First-principles data

orthorhombic Mg$_2$Pt$_2$RhY$_3$Zn (No. 38) by r2SCAN meta-GGA (remark: metallic, and in good metals electrons carry most of the heat) -> bulk-to-shear modulus ratio 2.88, v$_l$ 4.17 km/s, speed of sound (transverse waves) 2.03 km/s, Debye velocity 2.28 km/s, Debye temperature θ$_D$ 249 K, minimum lattice thermal conductivity 0.61 W/m-K
monoclinic MgO$_6$Ti$_2$Zn (No. 15) by r2SCAN meta-GGA -> bulk-to-shear modulus ratio 2.34, v$_l$ 6.66 km/s, speed of sound (transverse waves) 3.48 km/s, Debye velocity 3.89 km/s, Debye temperature θ$_D$ 513 K, minimum lattice thermal conductivity 1.5 W/m-K